1. Hf₀.₉₁Zr₀.₀₉O₀.₈₇₈N₀.₇₄₈ glass: r2SCAN+rVV10 (remark: a learned potential made the glass) harmonic vibrational heat capacity per unit mass at 100 K 0.111 kJ/(kg K), harmonic vibrational heat capacity per unit mass at 150 K 0.161 kJ/(kg K), harmonic vibrational heat capacity per unit mass at 200 K 0.201 kJ/(kg K), harmonic vibrational heat capacity per unit mass at 250 K 0.231 kJ/(kg K), harmonic vibrational heat capacity per unit mass at 300 K 0.254 kJ/(kg K), harmonic vibrational heat capacity per unit mass at 400 K 0.283 kJ/(kg K)
2. BAs(110) contacted by Na: r2SCAN meta-GGA interfacial energy per unit area (γ_int) -0.14 J/m^2